Calculated properties

Zn₃Cu₂Pt (space group P4/mmm) was studied in PBEsol, where its cell volume V (6 atoms) equals 77.40 Å³. Within r2SCAN, Sc₂Cs₄S₅ (space group P1̄) is found to have a unit-cell volume of 811.4 Å³ and a number of atoms in the cell of 22. Zn2CdSe3 (space group Cmc21) was studied in Stillinger-Weber (force field), where its volume of the conventional unit cell (24 atoms) equals 583.7 Å³ and its volume per atom equals 24.32 Å³. CdAgCaO₃ (space group P1̄) was studied in r2SCAN, where its unit cell volume equals 159.4 Å³, its number of formula units Z equals 2 and its volume per atom equals 13.28 Å³. ScYMg (space group P4/nmm) was studied in SevenNet-l3i5 (machine-learned potential), where its cell volume V (6 atoms) equals 163.0 Å³ and its volume per atom equals 27.17 Å³. Within MACE-MPA-0 (machine-learned potential), CuBO2 (space group C2/m) is found to have a unit cell volume of 184.7 Å³ and a number of formula units Z of 4. CuCa₂Po₄O₁₀Cl₂ (space group P1̄) was studied in r2SCAN+U, where its volume of the conventional unit cell (Z = 1) equals 331.2 Å³. AuAgK₂SeS (space group Cm) was studied in HSE06, where its conventional cell volume equals 648.5 Å³ and its number of atoms in the cell equals 24. Al₇Mn₅Zr (space group Cm) was studied in r2SCAN, where its conventional cell volume (Z = 2) equals 387.9 Å³. Within PBEsol, Ta₄ZrHf (space group F4̄3m) is found to have a cell volume V of 468.2 Å³ and a number of formula units Z of 4. RuTiTaHfO₈ (space group P1̄) was studied in PBEsol, where its unit cell volume (Z = 1) equals 135.3 Å³ and its volume per atom equals 11.28 Å³. W2IrPt (space group Cmmm) was studied in PET-MAD-S 1.6 (machine-learned potential), where its unit cell volume equals 120.8 Å³, its number of formula units Z equals 2 and its volume per atom equals 15.10 Å³. Ga₂Zn₉Ba₃ (space group Immm) was studied in r2SCAN, where its cell volume V (28 atoms) equals 660.2 Å³. Ti2Ta3Si4 (space group P21/c) was studied in r2SCAN, where its unit cell volume equals 280.6 Å³ and its number of atoms in the cell equals 18. WRu4 (space group I4/m) was studied in OFR2, where its volume of the unit cell (10 atoms) equals 139.2 Å³. Within vdW-DF-cx, Ba₆Al₄B₁₄O₃₃ (space group P1̄) is found to have a unit cell volume of 1422 Å³ and a number of formula units Z of 2.